First-principles data

With r2SCAN, we obtain for W3B2 (space group P4/mbm) a unit cell volume of 114.8 Å³ and a number of formula units Z of 2. With r2SCAN, we obtain for SrMo2O7 (space group Ibam) a unit cell volume (Z = 4) of 699.6 Å³. Calculations on sodium lutetium sulfide (NaLuS2) (space group R-3m) with rev-vdW-DF2 yield a conventional cell volume (hexagonal axes, Z = 3) of 257.4 Å³. Calculations on metaboric acid (HBO2) (space group P212121) with r2SCAN yield a unit cell volume of 110.4 Å³ and a number of formula units Z of 4. Calculations on MgScInGa (space group Pmmm) with HSE06 yield a cell volume (4 atoms) of 80.16 Å³. Calculations on Ag2BeSiSe4 (space group I-4) with r2SCAN yield a volume of the unit cell (Z = 2) of 357.4 Å³ and a volume per atom of 22.34 Å³. With PBEsol, we obtain for Zr5RuSb3 (space group P63/mcm) a conventional cell volume (Z = 2) of 371.9 Å³. With PBEsol, we obtain for SnHgSeTe (space group Pm) a unit cell volume (Z = 1) of 107.8 Å³. Calculations on Ta2W2Nb (space group I4mm) with r²SCAN+rVV10 yield a cell volume (10 atoms) of 169.6 Å³. Calculations on Cu5(AsO4)3 (space group C2/c) with r²SCAN+U yield a cell volume (Z = 4) of 975.2 Å³. Calculations on CdZn4O5 (space group I-4m2) with r2SCAN yield a unit cell volume (20 atoms) of 252.4 Å³ and a volume per atom of 12.62 Å³. Calculations on RbK2PrV2O8 (space group C2/c) with r2SCAN yield a volume of the unit cell of 985.0 Å³ and a number of atoms in the cell of 56. Calculations on V4Mo (space group R-3m) with r2SCAN yield a unit cell volume (hexagonal axes, 15 atoms) of 206.5 Å³ and a volume per atom of 13.77 Å³. Calculations on 2H-gallium antimonide with PBE yield a cell volume (4 atoms) of 120.1 Å³. With PET-OMat-S (machine-learned potential), we obtain for TiPtAl2 (space group P4/mmm) a unit cell volume of 62.05 Å³ and a number of formula units Z of 1. Calculations on zircon-type ZrSiO4 with HSE06 yield a unit cell volume of 261.1 Å³ and a number of atoms in the cell of 24. Calculations on Ta2RuAu (space group P4/nmm) with PBEsol yield a volume of the conventional unit cell (8 atoms) of 131.5 Å³. With r2SCAN, we obtain for CaTiN2 (space group P4/nmm) a unit-cell volume (8 atoms) of 107.4 Å³. Calculations on La2Au2Ga (space group P4/mbm) with r2SCAN yield a cell volume V of 258.1 Å³ and a number of formula units Z of 2. Calculations on BaSrZrHfO6 (space group Pmmm) with MACE-MPA-0 (machine-learned potential) yield a unit cell volume (10 atoms) of 148.1 Å³ and a volume per atom of 14.81 Å³. With r2SCAN, we obtain for Cs3Rb2NpF9 (space group P-3m1) a conventional cell volume of 381.1 Å³, a number of atoms in the cell of 15 and a volume per atom of 25.41 Å³. Calculations on TlIn4I5 (space group Immm) with r2SCAN yield a cell volume V (Z = 2) of 854.4 Å³. With LDA, we obtain for SrRuIrSe6 (space group P312) a volume of the unit cell (Z = 1) of 197.9 Å³ and a volume per atom of 21.99 Å³. Calculations on Na2WMoO6 (space group Fm-3m) with r2SCAN yield a unit cell volume of 464.8 Å³, a number of atoms in the cell of 40 and a volume per atom of 11.62 Å³. Calculations on NiGaO3 (space group R-3) with PBEsol yield a volume of the unit cell (hexagonal axes) of 279.8 Å³ and a number of atoms in the cell of 30. With r²SCAN+SOC, we obtain for Nb3C2 (space group P4/mbm) a conventional cell volume (Z = 2) of 121.3 Å³. Calculations on BeWN2 (space group Pnnm) with r2SCAN yield a unit cell volume of 142.4 Å³ and a number of formula units Z of 4. With PBE, we obtain for Ga2AlNBi2 (space group I-4m2) a unit cell volume of 295.2 Å³ and a number of formula units Z of 2. Calculations on Cs4RbKBi2 (space group P-62m) with r2SCAN yield a conventional cell volume (24 atoms) of 1317 Å³ and a volume per atom of 54.89 Å³. Calculations on Mg2PdAg (space group Fm-3m) with r2SCAN yield a unit cell volume of 268.0 Å³ and a number of formula units Z of 4. Calculations on Pd21Ge8 (space group I41/a) with r2SCAN yield a conventional cell volume (Z = 4) of 1739 Å³. With LDA, we obtain for In2SeS (space group R3m) a conventional cell volume (hexagonal axes) of 315.3 Å³, a number of formula units Z of 3 and a volume per atom of 26.28 Å³.